Simulation summary

PBEsol, with HSE06's band energies predicts that Al₅As₃Se₃ (Pmm2) has an ambipolar mobility of 17 cm²/(V s).